Computed values

We ran r²SCAN+rVV10 on the Au-Cd-Zn compound Au2CdZn (space group Fm-3m, cubic) and found that its atomic volume is 17.0 Å^3/atom.
When germanium diselenide (space group R-3m, rhombohedral) (on the lattice of PtSe2) is calculated with r²SCAN+rVV10 (remark: without LO-TO splitting), the ω_max(Γ) is 278 cm^-1.